{"compound": "InGaAl2O6", "space_group": "C2/c", "system": "at 600 K", "method": "DFT-r2SCAN", "lattice thermal conductivity along the a axis [W/(m·K)]": 3.1, "κL along b [W/(m·K)]": 2.8, "LTC along the c-axis [W/(m·K)]": 4.1}
{"compound": "Bi2NiMnO6", "space_group": "C2/c", "system": "T = 300 K", "method": "r2SCAN+U", "lattice thermal conductivity κL [W/(m·K)]": 2.5, "lattice thermal conductivity κl in the absence of isotopic disorder [W/(m·K)]": 2.5, "lattice contribution to the thermal conductivity with 100 nm grains [W/(m·K)]": 1.9, "phononic thermal diffusivity [mm²/s]": 0.89, "isochoric heat capacity Cv [MJ/(m³ K)]": 2.84, "heat-capacity-weighted anharmonic phonon linewidth as a percentage of frequency": 3.4}
{"compound": "MgSb2Se4", "space_group": "C2/m", "system": "T = 300 K", "method": "r2SCAN+rVV10", "lattice thermal conductivity κL [W/(m·K)]": 2.2, "lattice thermal conductivity κl in the absence of isotopic disorder [W/(m·K)]": 2.2, "lattice contribution to the thermal conductivity with 100 nm grains [W/(m·K)]": 1.6, "phononic thermal diffusivity [mm²/s]": 1.5, "isochoric heat capacity Cv [MJ/(m³ K)]": 1.40, "heat-capacity-weighted anharmonic phonon linewidth as a percentage of frequency": 2.9}
{"compound": "SrLaFeSnO6", "space_group": "Pc", "system": "T = 600 K", "method": "r2SCAN+U", "lattice thermal conductivity along the a axis [W/(m·K)]": 2.4, "κL along b [W/(m·K)]": 2.2, "LTC along the c-axis [W/(m·K)]": 2.4}